Calculated properties

Calculations on LaAlS₃ (lanthanum aluminum sulfide) (Pna2₁) with r2SCAN+rVV10 yield a volume of the unit cell (60 atoms) of 1381 Å³.
With DFT (r2SCAN), we obtain for TaNbC2 (P-4m2) a volume of the unit cell of 56.08 Å³, a number of atoms in the cell of 4 and a volume per atom of 14.02 Å³.
With DFT (r2SCAN), we obtain for Rh₂CoNiAl₄ intermetallic (R3̄m) a volume of the unit cell (hexagonal axes, 24 atoms) of 299.3 Å³ and a volume per atom of 12.47 Å³.
Calculations on V₂CuAl₂Ga intermetallic (I4/mmm) with DFT (PBEsol) yield a volume of the unit cell of 323.8 Å³ and a number of atoms in the cell of 24.
Calculations on HgZn₂CdSSe₃ (Cm) with SevenNet-0 (machine-learned potential) yield a volume of the unit cell of 414.7 Å³ and a number of formula units Z of 2.
With DFT (PBEsol), we obtain for CuCo₇ intermetallic (P4/mmm) a volume of the unit cell of 83.90 Å³ and a number of formula units Z of 1.
Calculations on Co₂NiAl₄ intermetallic (I4/mmm) with DFT (r2SCAN) yield a volume of the unit cell of 181.6 Å³, a number of atoms in the cell of 14 and a volume per atom of 12.97 Å³.
Calculations on La₃ZrSb₅ (lanthanum zirconium antimonide) (P6₃/mcm) with r2SCAN+rVV10 yield a volume of the unit cell of 512.3 Å³ and a number of atoms in the cell of 18.
With DFT (PBE), we obtain for HfTiGe₂Si₂ (F222) a volume of the unit cell of 389.0 Å³ and a number of formula units Z of 4.
Calculations on Mg2RhSi (P63/mmc) with DFT (r2SCAN) yield a volume of the unit cell of 133.0 Å³ and a number of atoms in the cell of 8.
With PET-MAD-S 1.6+D3(BJ) (machine-learned potential), we obtain for C₄H₁₀N₄O₂ (P2₁/c) a volume of the unit cell of 317.6 Å³ and a number of atoms in the cell of 40.
With RPBE, we obtain for ZrSi₂ (zirconium silicide) (Cmcm) a volume of the unit cell (Z = 4) of 205.0 Å³.
Calculations on HfTiS₄ (hafnium titanium sulfide) (Pc) with DFT (PBEsol) yield a volume of the unit cell of 214.9 Å³ and a number of formula units Z of 2.
Calculations on Rb3Na2MgF9 (P-3m1) with DFT (r2SCAN) yield a volume of the unit cell (15 atoms) of 234.0 Å³.
Calculations on Ti₃NbAl₂Ru₆ intermetallic (C2/m) with GAM yield a volume of the unit cell of 345.4 Å³ and a number of atoms in the cell of 24.
Calculations on BeTe (P42/mnm) with r2SCAN+D3(BJ)-ATM yield a volume of the unit cell of 187.2 Å³ and a number of atoms in the cell of 8.